With hybrid DFT (HSE06), we obtain for CePa2O7 [Immm] a cell volume V (Z = 2) of 234.4 Å³.